[r2SCAN with spin-orbit coupling] Li2NiAt6 (P-31m): signed inversion gap at the r2SCAN level (positive if normal, negative if inverted) = -0.34 eV
[r2SCAN with spin-orbit coupling] LaBiSe (I4/mmm): signed inversion gap at the r2SCAN level (positive if normal, negative if inverted) = 0.52 eV
[r2SCAN with spin-orbit coupling] TlTe (P-3m1): signed inversion gap at the r2SCAN level (positive if normal, negative if inverted) = -1.18 eV
[r2SCAN with spin-orbit coupling] LiAgTe (Pnma): signed inversion gap at the r2SCAN level (positive if normal, negative if inverted) = 0.92 eV
[r2SCAN with spin-orbit coupling] Pb2SbCl (P63/mmc): signed inversion gap at the r2SCAN level (positive if normal, negative if inverted) = -0.98 eV
[r2SCAN with spin-orbit coupling] SnBiAsTe (P-3m1): signed inversion gap at the r2SCAN level (positive if normal, negative if inverted) = -0.09 eV
[r2SCAN with spin-orbit coupling] tetradymite-type Bi2Te2Se (R-3m): signed inversion gap at the r2SCAN level (positive if normal, negative if inverted) = -0.19 eV
[r2SCAN with spin-orbit coupling] KSnSb (R-3m): signed inversion gap at the r2SCAN level (positive if normal, negative if inverted) = 0.63 eV
[r2SCAN with spin-orbit coupling] rhombohedral Sb2Te3 (R-3m): signed inversion gap at the r2SCAN level (positive if normal, negative if inverted) = -0.12 eV